Calculated properties

At the r2SCAN level, CeRuBiO (P4/nmm) (remark: doubtful: the cell isn't fully relaxed; another spin order may be lower) shows a magnetic moment per formula unit of 1.01 μB. According to rev-vdW-DF2, BeHCl (Cmc21) has a net moment per formula unit of 0.00 μB. According to r2SCAN, FeCo2B (#62) has a magnetic moment of 5.6 μB/formula unit. According to r2SCAN, BaNiIr2 (#166) has a magnetic moment of 0.00 μB per formula unit. At the rev-vdW-DF2 level, TlMoS2 (#194) shows a M_tot per f.u. of 0.00 Bohr magnetons. According to HSE06, dolomite-type MgSn(BO3)2 has a magnetic moment of 0.00 μB/formula unit. At the r2SCAN level, NaMnInF6 (#150) (remark: another spin order may be lower) shows a M_tot per f.u. of 5.00 Bohr magnetons. According to PBEsol, Mn4Sb3As (P-6m2) has a total moment μ_tot of 12.58 μB per formula unit. At the r2SCAN level, ZrTa3C4 (#221) shows a magnetic moment of 0.00 μB per formula unit. At the r²SCAN+U level, VO (Amm2) shows a total magnetic moment of 0.00 μB/formula unit. According to PBE, Mo2MnB2 (#127) has a total moment μ_tot of 0.00 μB per formula unit. At the r2SCAN level, KNa2PO4 (#114) shows a total magnetic moment of 0.00 μB/formula unit. According to r2SCAN, BaSi6ON8 (#44) has a total magnetic moment per formula unit of 0.00 μB. At the r2SCAN level, Ca3Cu2Si2 (#12) shows a total moment μ_tot of 0.00 μB per formula unit. At the SOGGA level, Pu2Pd2In (#127) (remark: not the ground state) shows a total spin moment per formula unit of 10.74 μB. According to r2SCAN, Co2PtO4 (Imma) (remark: not the ground state) has a magnetic moment of 6.00 μB/formula unit.